DFT results

Compound; Symmetry; Case; Method; Remark; Result
Nb3Te0.75Pt0.25; No. 223; random-alloy phase; r2SCAN; -; "mean nearest neighbour distances (Nb–Te) 2.94 Å; mean nearest neighbour distances (Nb–Pt) 2.91 Å"
HfZr2Sn; No. 123; -; r2SCAN; -; energy of formation -0.35 eV/atom
AuAg; No. 187; -; HSE06; -; "density of states within about 0.2 eV of the Fermi level 0.202 states/eV per atom; mean Fermi velocity 14.36 10⁵ m/s"
CdGa4Sb4Se; R3m; -1.6% biaxial strain in the (0001) plane; HSE06; -; calculated band gap 0.82 eV
Zn0.75Mg0.25S0.4375Se0.5625–In0.125Al0.875P0.9375Sb0.0625 heterointerface (substrate: Ge(110)); -; -; HSE06 + SOC; this method failed a lab check: barrier for electrons; electron barrier from the first layer into the second -0.021 eV
Ti2CoB2; No. 127; -; r2SCAN; -; net moment 0.23 μB/atom
RbCrO3Cl (rubidium chlorochromate); No. 14; -; HSE06; -; calculated band gap 4.39 eV
Na3Cr3TiSe8; R-3m; -; HSE06; -; calculated band gap 1.07 eV